r²SCAN+rVV10 predicts that BiTeCl (P63mc) has a M_tot per f.u. of 0.00 Bohr magnetons.
HSE gives CsAsF6 (F-43m) a magnetic moment per formula unit of 0.00 μB.